Computed values

According to r2SCAN+rVV10, InGa2Sb3 (Cc, monoclinic) has a unit cell volume of 728.9 Å³ and a number of formula units Z of 4.
According to r2SCAN, Mg2Be8C5 (I4/mmm, tetragonal) has a unit cell volume of 229.8 Å³ and a number of formula units Z of 2.
According to r2SCAN, GdAg24Rh7F48 (P-1) has a unit cell volume of 1118 Å³, a number of formula units Z of 1 and a volume per atom of 13.98 Å³.
At the r2SCAN level, NdNi2Sb2 (I4/mmm, tetragonal) shows a unit cell volume (10 atoms) of 200.4 Å³.
At the r2SCAN level, MnTi2O5 (C2/c, monoclinic) shows a unit cell volume of 347.8 Å³ and a number of atoms in the cell of 32.
At the LDA level, ZrV3 (P4/nmm, tetragonal) shows a unit cell volume (8 atoms) of 119.5 Å³.
According to r2SCAN+rVV10, YHg3 (P63/mmc, hexagonal) has a unit cell volume (8 atoms) of 182.8 Å³.
At the rev-vdW-DF2 level, silica (SiO2) (P-3m1, trigonal) shows a unit cell volume (3 atoms) of 28.62 Å³.
According to PET-OMAD-S (machine-learned potential), Al3NAs2 (P-3m1, trigonal) has a unit cell volume (Z = 1) of 86.80 Å³.
According to OFR2, Ba2H2O2ClBr (P3m1) has a unit cell volume of 175.5 Å³ and a number of formula units Z of 1.
At the r2SCAN level, LaYAl2O6 (I-42m, tetragonal) shows a unit cell volume of 209.8 Å³ and a number of formula units Z of 2.
At the r2SCAN level, Zr2InCSb (R3m, rhombohedral) shows a unit cell volume (hexagonal axes) of 300.6 Å³ and a number of formula units Z of 3.
According to PET-OMat-S (machine-learned potential), TaCu2In (Fm-3m) has a unit cell volume (16 atoms) of 250.5 Å³.
According to LDA, CdAl4P4Te (R3m, rhombohedral) has a unit cell volume (hexagonal axes) of 664.3 Å³ and a number of atoms in the cell of 30.
According to r2SCAN+SOC, SnGe5N8 (F-43m, cubic) has a unit cell volume of 586.4 Å³ and a number of formula units Z of 4.
According to HSE06, BaTa2S6 (C2/m) has a unit cell volume of 485.2 Å³ and a number of atoms in the cell of 18.
According to r2SCAN+rVV10, CuInAsO5 (P42/m, tetragonal) has a unit cell volume of 353.0 Å³ and a number of atoms in the cell of 32.
At the HSE06 level, Li2GeMoN4 (I-4) shows a unit cell volume of 188.7 Å³ and a number of formula units Z of 2.
At the LDA level, C6H2Cl4 (P21/c, monoclinic) shows a unit cell volume (24 atoms) of 342.1 Å³.
At the HSEsol level, Sn2Ge9Si2 (P2221, orthorhombic) shows a unit cell volume of 623.0 Å³ and a number of formula units Z of 2.
At the PBE+U level, DyAgCrO4 (P4/nmm, tetragonal) shows a unit cell volume (14 atoms) of 175.1 Å³ and a volume per atom of 12.51 Å³.
At the r2SCAN level, Sr2CuAl7 (I4/mmm) shows a unit cell volume of 843.6 Å³ and a number of formula units Z of 4.
At the PBEsol level, Sn3GeO8 (Immm, orthorhombic) shows a unit cell volume of 276.3 Å³, a number of formula units Z of 2 and a volume per atom of 11.51 Å³.
According to r2SCAN, MgGa2HfN4 (R-3m, rhombohedral) has a unit cell volume (hexagonal axes, Z = 3) of 275.8 Å³.